Formula & Space group & Method & Result \\
\hline
Ta3NbC4 & Cmmm & PBE & conventional cell volume 179.8 Å³; number of atoms in the cell 16; volume per atom 11.24 Å³ \\
Zn$_2$Si$_2$SbP$_3$ & C2 & r2SCAN & conventional cell volume 332.3 Å³; number of formula units Z 2 \\
Ti-Co-Cu-Al compound TiCoCuAl & F$\bar{4}$3m & LDA & volume of the conventional unit cell (16 atoms) 194.6 Å³ \\
K-Pt-Pd compound K$_4$PtPd & R$\bar{3}$m & r2SCAN & unit cell volume (hexagonal axes) 669.3 Å³; number of atoms in the cell 18; volume per atom 37.18 Å³ \\
NiRhBO$_5$ & Cc & r2SCAN & unit cell volume 305.3 Å³; number of formula units Z 4 \\
cesium platinum germanide (CsPt$_4$Ge$_4$) & I4/m & r2SCAN & cell volume 370.6 Å³; number of atoms in the cell 18 \\
wurtzite CdSe & P6$_3$mc & PET-MAD-S 1.6+D3(BJ) (machine-learned potential) & unit cell volume 113.4 Å³; number of formula units Z 2 \\
L12 CrPt$_3$ & - & SCAN+rVV10 & cell volume (4 atoms) 56.61 Å³; volume per atom 14.15 Å³ \\
tetradymite (Bi2Te2S) & R-3m & r2SCAN+D4 & unit cell volume (hexagonal axes) 483.9 Å³; number of formula units Z 3 \\
potassium scandium sulfide (KScS$_2$) & P$\bar{3}$m1 & SCAN & volume of the conventional unit cell (4 atoms) 92.33 Å³; volume per atom 23.08 Å³ \\
SiO2 & P6522 & Vashishta (force field) & cell volume (18 atoms) 320.5 Å³ \\
platinum silicide (PtSi) & P2$_1$3 & PBE & cell volume 121.8 Å³; number of formula units Z 4; volume per atom 15.22 Å³ \\